First-principles data

HfHgTe₂ (R3̄m) was studied in r²SCAN, where its cell volume (hexagonal axes) equals 451.8 Å³, its number of formula units Z equals 3 and its volume per atom equals 37.65 Å³.
Within HISS, Mo₂WRu₃Ni₆ (C2/m) is found to have a cell volume (Z = 2) of 291.1 Å³ and a volume per atom of 12.13 Å³.
Na₂CrCl₄ (P2₁/c) was studied in r2SCAN+U, where its conventional cell volume (14 atoms) equals 315.7 Å³.
KAgReBr3Cl3 (P1) was studied in HSE, where its unit cell volume (9 atoms) equals 290.5 Å³ and its volume per atom equals 32.28 Å³.
VTe (P63/mmc) was studied in r2SCAN+rVV10, where its cell volume V (8 atoms) equals 182.8 Å³.
Within r²SCAN, Zn₅TeS₄ (I4̄) is found to have a cell volume of 422.8 Å³, a number of atoms in the cell of 20 and a volume per atom of 21.14 Å³.
Within r2SCAN+U, CoUO₄ (Imma) is found to have a unit cell volume (24 atoms) of 295.2 Å³ and a volume per atom of 12.30 Å³.
Within r2SCAN+rVV10, Pd (Fm-3m) is found to have a volume of the unit cell of 59.24 Å³ and a number of atoms in the cell of 4.
ZrPt₂NiSi₄ (Pm) was studied in GGA-PBEsol, where its cell volume (Z = 1) equals 121.7 Å³.
K3VO4 (Pnma) was studied in r2SCAN+rVV10, where its volume of the unit cell equals 568.0 Å³ and its number of atoms in the cell equals 32.
Ca₃Sc (I4̄3m) was studied in r²SCAN, where its unit cell volume equals 1211 Å³ and its number of formula units Z equals 8.
Within Stillinger-Weber (force field), Zn8S7Te (P3m1) is found to have a unit cell volume of 337.9 Å³, a number of formula units Z of 1 and a volume per atom of 21.12 Å³.
Within GGA-PBEsol, Ta₂C (P3̄1m) is found to have a volume of the unit cell of 122.3 Å³, a number of atoms in the cell of 9 and a volume per atom of 13.59 Å³.
Within r²SCAN, LuCo15Ga16 (Fm-3m) is found to have a cell volume V of 1560 Å³ and a number of formula units Z of 4.
Within optB88-vdW, IrSbTe (Pmn2₁) is found to have a unit cell volume of 146.5 Å³ and a number of formula units Z of 2.
RbSb₂Te₄ (P1̄) was studied in r2SCAN+rVV10, where its volume of the conventional unit cell equals 501.6 Å³ and its number of formula units Z equals 2.
LuYH₄ (P4/mmm) was studied in r²SCAN, where its volume of the conventional unit cell equals 66.24 Å³ and its number of atoms in the cell equals 6.
CsNa₃Th₂F₁₂ (P3) was studied in r²SCAN, where its cell volume equals 296.8 Å³ and its number of formula units Z equals 1.
WTaS₂Se₂ (P6̄m2) was studied in rVV10, where its unit-cell volume equals 124.1 Å³ and its number of atoms in the cell equals 6.
Within r²SCAN, MnSnSb₂O₈ (Cmmm) (remark: not the ground state) is found to have a unit cell volume (Z = 2) of 285.0 Å³.
Within r²SCAN, LiCoS₂ (P3̄m1) is found to have a cell volume (4 atoms) of 56.72 Å³.
Within r²SCAN, ZnMnF₆ (R3̄) is found to have a conventional cell volume (hexagonal axes) of 280.3 Å³ and a number of formula units Z of 3.
Within r²SCAN, Fe5Pt4Ge (P4/m) is found to have a volume of the unit cell (Z = 1) of 137.8 Å³.
K2PdF6 (P-3m1) was studied in GGA-PBEsol, where its cell volume (9 atoms) equals 132.5 Å³.
Hf4TiVN4 (Cm) was studied in BEEF-vdW, where its unit cell volume equals 258.0 Å³ and its number of atoms in the cell equals 20.
Within GGA-PBE, VInO₃ (R3c) is found to have a unit cell volume (hexagonal axes) of 345.6 Å³ and a number of formula units Z of 6.
Within HSE06+D3(BJ), TaS₂H (R3m) is found to have a cell volume V (hexagonal axes) of 169.3 Å³, a number of atoms in the cell of 12 and a volume per atom of 14.11 Å³.
SrSnO₃ (Cmcm) was studied in r²SCAN, where its unit cell volume equals 530.4 Å³ and its number of atoms in the cell equals 40.
Within MACE-MPA-0 (machine-learned potential), HfSnGeSiO₈ (P1̄) is found to have a cell volume of 127.8 Å³, a number of atoms in the cell of 12 and a volume per atom of 10.65 Å³.
ReRhCoSi (F4̄3m) was studied in HISS, where its volume of the unit cell equals 213.3 Å³, its number of formula units Z equals 4 and its volume per atom equals 13.33 Å³.
Ta₃Se (Pm3̄n) was studied in GGA-PBEsol, where its unit cell volume equals 134.7 Å³ and its number of formula units Z equals 2.
Within HSE, SrPbHf₂O₆ (Imm2) is found to have a volume of the unit cell (20 atoms) of 276.2 Å³.